First-principles data

Crystal, Space group, Case, Theory, Remark, Result
ZrNiGe half-Heusler, -, holes, r2SCAN+SOC, "The undoped crystal's own electrons and holes change the coefficient by 10 μV/K or more up to 10¹⁸ per cm³ at 600 K and up to 10¹⁹ at 900 K, and the second set's often at heavier doping and lower temperature too. Those values, of which some even have their sign reversed, hang on the gap, and on giving electrons and holes the same relaxation time. HSE06 gives these bands a gap of 0.82 eV", Seebeck coefficient at 600 K (doping 1e+18 per cm³) 685 μV/K; Seebeck coefficient at 600 K (doping 1e+19 per cm³) 514 μV/K; Seebeck coefficient at 600 K (doping 1e+20 per cm³) 318 μV/K; Seebeck coefficient at 600 K (doping 1e+21 per cm³) 140 μV/K
ScCu3, Pmmn, -, r2SCAN, -, density 7.05 g/cm³; energy above competing phases 35 meV/atom; cohesive energy 4.12 eV/atom; states at Fermi level 0.42 per eV per atom
chalcopyrite CuInS₂, -, -, HSE06, -, highest zone-centre vibration of the computed cell 327.4 cm⁻¹
La₂RuRh₃Ge₄, "P-4m2, #115", -, r2SCAN, -, unscreened plasma energy of free electrons 3.33 eV; least unscreened plasma energy over polarisations 2.89 eV; lowest plasmon 14.15 eV; sunlight absorbed by an opaque piece 48 %; daylight through a 10 nm film 29 %; width of hyperbolic range 0.00 eV
Ti4GeSi7, P-1, -, PBEsol, -, resistivity rise at 300 K 0.43 % per K; resistivity at 77 K 1.3 μΩ cm; resistivity of 8nm wire along best of three axes at 300 K 36 μΩ cm; current weighted mean free path at 300 K 13 nm; Drude lifetime at 300 K 27 fs; electronic thermal conductivity by Wiedemann Franz at 300 K 39 W/(m K)
TiWO₄, "Cmmm, #65", -, r2SCAN+U, -, volume 11.1 Å³ per atom
Ti₅RhSb₂, "I4/mcm, #140", -, r2SCAN, -, states at the Fermi level 1.03 per eV per atom
Hf3O3N2, Cm, "N vacancy, site 2a at 0.82 0 0.06, in the growth that favours it most", r2SCAN with HSE06 band edges, further charges may be stable, formation energy with Fermi level at valence band top (charge +3) -4.37 eV; formation energy with Fermi level at valence band top (charge +2) -2.74 eV; formation energy with Fermi level at valence band top (charge +1) -0.35 eV; formation energy with Fermi level at valence band top (charge 0) 3.46 eV; formation energy with Fermi level at valence band top (charge -1) 7.62 eV